Calculated properties

ZrMo4VN6 (space group #146)
functional: r2SCAN+SOC
cell volume per atom: 10.1 Å³/atom

ZrAl8C7 (space group #166), dilute limit of Sb doping
functional: DFT (r2SCAN)
remark: it replaces Al; with a chemical potential of -0.39 eV for the replaced atom
enthalpy of solution from the pure element: 2.23 eV

CaCu6Si2 (space group #123)
functional: DFT (r2SCAN)
remark: metallic, and in good metals electrons carry most of the heat
bulk-to-shear modulus ratio: 2.16
longitudinal acoustic velocity: 5.52 km/s
transverse acoustic velocity: 2.95 km/s
Debye sound velocity v_D: 3.30 km/s
θ_Debye: 407 K
minimum lattice thermal conductivity κ_min: 1.1 W/m·K

Ra2Cu3O4Cl2 (space group #139)
functional: r2SCAN+U
mean atoms-in-molecules (AIM) basin volume for Ra: 28.9 Å³
mean atoms-in-molecules (AIM) basin volume for Cu: 13.0 Å³
mean atoms-in-molecules (AIM) basin volume for O: 14.3 Å³
mean atoms-in-molecules (AIM) basin volume for Cl: 35.6 Å³

amorphous HfSiO4, As on O's site, mean over sites
functional: DFT (r2SCAN)
remark: the same calculation in HSE06 failed its lab check; a learned potential made the glass
(+/0) CTL above the VBM: 2.39 eV
acceptor ionization energy (0/−): 2.97 eV
(+/−) CTL above the VBM: 2.68 eV

ThSiS (space group #139)
functional: DFT (r2SCAN)
V_zz(Th): 6.24 ×10²¹ V/m²
η of the EFG at Th: 0.00
magnitude of the Th quadrupole coupling constant: 469 MHz
position of the highest-frequency peak in the thorium NQR spectrum: 141 MHz
V_zz(Si): -7.47 ×10²¹ V/m²
η of the EFG at Si: 0.50

PdCu2Sn2 (space group #187)
functional: PET-MAD-S 1.6 (machine-learned potential)
frequency of the lowest Γ-point optical mode (negative values denote imaginary frequencies): 51.28 cm⁻¹

CaAu2Ge2 (space group #139)
functional: DFT (r2SCAN)
averaged Ca self-IFC: 40 N/m
averaged Au self-IFC: 65 N/m
averaged Ge self-IFC: 119 N/m

Ca2NiTe4O10Cl2 (space group P-1)
functional: r2SCAN+U
cell volume per atom: 16.6 Å³/atom

Ba2Ag (space group #164), (10-10) facet, d_slab = 8.2 Å
functional: TM
remark: doubtful: it includes the strain energy of another functional's geometry
E_surf: 0.48 J/m2

CeAuAl3 (space group #107)
functional: DFT (r2SCAN)
Ce-5d N(E_F) per eV per Ce atom: 0.33
Ce-4f N(E_F) per eV per Ce atom: 0.45
Au-5d N(E_F) per eV per Au atom: 0.042
Al-3p N(E_F) per eV per Al atom: 0.14

HfZrCS (space group #187)
functional: DFT (r2SCAN)
density of states N(E) averaged over approximately E_F ± 0.2 eV: 0.189 states/eV per atom